At the RPBE level, Y3Fe5O12 in Ia-3d shows a μ_spin(Fe) of 3.63 Bohr magnetons. As measured, Y3Fe5O12 (Ia-3d) has an ordered moment of 3.75 μB (garnet, for Fe, octahedral (a) site, polarized neutron diffraction). According to hybrid DFT (HSE06), cubic Fe3O4 has a μ_spin(Fe) of 3.99 Bohr magnetons. Experimentally, Fe3O4 (Fd-3m) has an ordered moment of 3.6 μB (single crystal, for Fe, 298 K, B (octahedral) site, possibly 1.2% Ti, room temperature uncertain).